DFT results

* Cs₆AgAuSe₂ [P-6m2, no. 187]: PBEsol unit cell volume 540.9 Å³, number of atoms in the cell 10
* HfFe₄Cu [F-43m, no. 216]: HSE06 unit-cell volume (24 atoms) 341.1 Å³
* LiPtGa [P6₃/mmc, no. 194]: r2SCAN volume of the unit cell (Z = 2) 80.22 Å³
* MgAgPdAl₂ [P-1, no. 2]: SOGGA conventional cell volume (Z = 2) 163.1 Å³, volume per atom 16.31 Å³
* Cs2LaBiTe4 [P2/m]: PBEsol volume of the unit cell 326.4 Å³, number of atoms in the cell 8
* Zr₂TiN [Immm, no. 71]: r2SCAN+SOC conventional cell volume 135.4 Å³, number of atoms in the cell 8
* AsMnSe3 [C2/m]: rev-vdW-DF2 conventional cell volume 449.2 Å³, number of formula units Z 4
* Cu3PSe4 [I-42m]: SevenNet-0 (machine-learned potential) volume of the unit cell (16 atoms) 335.4 Å³